Calculated properties

DFT-r2SCAN predicts that Ti₅NbPt₂ in P4̄m2, no. 115 has a hyperbolic spectral bandwidth Δ(ħω) of 0.00 eV and a mean imaginary part of the interband dielectric function from 800 to 2500 nm of 54.
DFT-HSE06 predicts that mobile electrons in RbNdO₂ in R3̄m, no. 166 has a thermoelectric power at 600 K and a carrier density of 1e+18 cm⁻³ of -621 uV/K, a thermoelectric power at 600 K and a carrier density of 1e+19 cm⁻³ of -423 uV/K, a thermoelectric power at 600 K and a carrier density of 1e+20 cm⁻³ of -231 uV/K and a thermoelectric power at 600 K and a carrier density of 1e+21 cm⁻³ of -81 uV/K.